formula & space group & case & functional & remark & result \\
\hline
mercury scandium gold silicide (HgScAu2Si2) & P-6m2, no. 187 & (0001)-plane biaxial strain: +3% & DFT-LDA & - & DOS near EF (about ±0.2 eV) 0.308 states/eV per atom; E_strained − E_unstrained 18.13 meV per atom; mean in-plane stress (negative in compression) 5.593 GPa \\
SmBN2 & R-3c & - & hybrid DFT (HSE06) & 4f levels left out & calculated min. direct gap 3.35 eV; calculated E_gap with SO coupling 3.29 eV \\